compound	space group	method	result
Ag3Sb	Pmm2	PBEsol+SOC	superconducting pairing gap 0.17 meV; relative variation of the superconducting energy gap Δ 64 %; λ_L 40 nm; coherence length 790 nm; electronic heat capacity coefficient renormalised by electron-phonon coupling 4.4 mJ/(K² mol of formula units); spin-summed Fermi-level DOS 0.28 per eV per atom
RhAs	Pnma	r2SCAN	superconducting pairing gap 0.083 meV; λ_L 75 nm; coherence length 660 nm; electronic heat capacity coefficient renormalised by electron-phonon coupling 2.9 mJ/(K² mol of formula units); spin-summed Fermi-level DOS 0.42 per eV per atom; ħΩ_p 3.2 eV
Cr3Si-type PtNb3	-	PBEsol+SOC	superconducting pairing gap 2.7 meV; relative variation of the superconducting energy gap Δ 25 %; λ_L 130 nm; coherence length 5.5 nm; electronic heat capacity coefficient renormalised by electron-phonon coupling 28 mJ/(K² mol of formula units); spin-summed Fermi-level DOS 1.25 per eV per atom
Nb3B4	Immm	r2SCAN	superconducting pairing gap 0.031 meV; λ_L 39 nm; coherence length 3500 nm; electronic heat capacity coefficient renormalised by electron-phonon coupling 6.1 mJ/(K² mol of formula units); spin-summed Fermi-level DOS 0.27 per eV per atom; ħΩ_p 5.8 eV